DFT-PBEsol predicts that Mg2TaO3 [C2/m] (remark: doubtful: it relaxed to a cell whose proportions differ from the given one's by over 8%) has a volume of the unit cell (Z = 2) of 118.9 Å³ and a volume per atom of 9.910 Å³.

r²SCAN+rVV10 gives triclinic C10H12N2O3S [P-1] a unit cell volume (56 atoms) of 525.8 Å³.